We ran PET-OMat-S (machine-learned potential) on In2BiSbSe4 (C2/m) and found that its cell volume V (Z = 2) is 460.9 Å³ and its volume per atom is 28.81 Å³.